| compound | symmetry | case | theory | Sommerfeld parameter γ [mJ/(mol K²)] |
|---|---|---|---|---|
| TaNiSi | P-62m | - | PBEsol+DMFT | 5.142 |
| cubic perovskite BRh3Sc | - | - | PBEsol+DMFT | 9.995 |
| CHf2N2Ti2 | Imm2 | - | PBEsol+DMFT | 11.221 |
| CaRhO | P42/mmc | on the lattice of CaRhN | PBEsol+DMFT | 8.796 |